Ti8SnGeN4O2 (Imm2)
functional: MACE-MPA-0 (machine-learned potential)
unit cell volume: 369.5 Å³
number of atoms in the cell: 32

RbAlTi2O6 (C2/c)
functional: DFT-r2SCAN
unit cell volume (40 atoms): 614.8 Å³